Calculations on monoclinic VNpNa2O6 (C2/m) with r2SCAN+U yield an O 2p orbital occupancy per atom of 4.7 and a centroid of the occupied O 2p PDOS (E_VBM = 0) of -3.08 eV.

With r2SCAN, we obtain for hexagonal SnZnV4C2 (P-6m2) a DOS(EF) (with SOC) of 0.41 per eV per atom.

With r2SCAN, we obtain for triclinic V3GaZn2O11 (P-1) a volume per atom of 12.0 Å³ per atom.

Calculations on ScBi3V2O9 (C2/m) with r2SCAN yield a magnetization M of 0.13 μB per atom.

With HISS, we obtain for tetragonal Sn2Rh (I4/mcm) a lowest ω_opt(Γ) (< 0 if imaginary) of 99.89 1/cm.

With r2SCAN+rVV10 with HSE06 band edges, we obtain for the selenium vacancy in hexagonal Mo3WSe8 (P-6m2) (2h site at (1/3, 2/3, 0.44)) an E_ZPL (hole capture, initial charge -1) of 0.91 eV, a relaxation energy E_rel (hole capture, initial charge -1) of 0.07 eV, an Eem (radiative h⁺ capture, initial charge -1) of 0.85 eV and a PL FWHM (300 K, hole capture, initial charge -1) of 0.14 eV.

Calculations on chromium at an interstitial site in zinc-blende cadmium sulphide with HSE06 (remark: further charges may be stable) yield an E_ZPL (hole capture, initial charge +1) of 1.10 eV, a relaxation energy E_rel (hole capture, initial charge +1) of 0.54 eV, an average vibrational quantum for hole capture by a center of charge +1 of 30 meV, a lower bound on the Huang–Rhys factor S for hole capture in charge state +1 of 17.8, a classical nonradiative hole-trapping barrier (defect charge +1 before capture) of 0.15 eV and an Eem (radiative h⁺ capture, initial charge +1) of 0.56 eV.

Calculations on tetragonal Fe2LaB2 (I4/mmm) with r2SCAN yield a first-neighbor distance r(Fe–B) of 2.01 Å and a first-neighbor distance r(La–B) of 3.08 Å.